Computed values

When rhombohedral Cs2RhU3O12 (R-3m, No. 166) is calculated with r2SCAN, the modulus of the Rh atomic spin moment with SO coupling is 0.49 μB. When tetragonal Li4CdAl3 (P-4m2, No. 115) is calculated with r2SCAN, the colour parameter L* is 78, the colour parameter a* is 0.00, the CIE b* is -7 and the chroma (C*ab) is 7. We ran r2SCAN+rVV10 on cubic RaB6 (Pm-3m, No. 221) and found that its net magnetization is 0.00 μB/atom. We ran r2SCAN+U on monoclinic CaCoPoO5 (C2/c, No. 15) and found that its b-axis electron effective mass is 0.42 m₀, its electron effective mass perpendicular to the bc plane is 0.47 m₀ and its electron effective mass along c is 0.66 m₀. When orthorhombic La8ScIn2 (Immm, No. 71) is calculated with r2SCAN, the lanthanum 5d occupation number per atom is 2.3, the band center ε_5d − EF of occupied La states is -1.06 eV, the lanthanum 4f occupation number per atom is 0.1, the band center ε_4f − EF of occupied La states is -0.70 eV, the scandium 3d occupation number per atom is 1.5 and the band center ε_3d − EF of occupied Sc states is -0.65 eV. We ran r2SCAN+U on MgNiFe4O8 (C2/m) (at 300 K) and found that its heat-carrier mean free path (median) is 140 nm, its median heat-carrier speed is 4.0 km s⁻¹ and its thermal-conductivity-weighted median phonon lifetime is 32 ps. We ran HISS+SOC on tetragonal Ag2ZnI4 (silver tetraiodozincate) (I-4, No. 82) and found that its single-crystal elastic constant C13 is 9.59 GPa, its single-crystal elastic constant C33 is 16.29 GPa, its single-crystal elastic constant C44 is 8.02 GPa, its polycrystalline Poisson's ratio ν (Hill average) is 0.288, its polycrystalline P-wave velocity is 2.078 km s⁻¹ and its S-wave velocity of the polycrystalline material is 1.134 km s⁻¹. We ran HSE06 on orthorhombic BaVF4 (Cmcm, No. 63) and found that its maximum absolute site-projected moment within V spheres is 2.22 μB.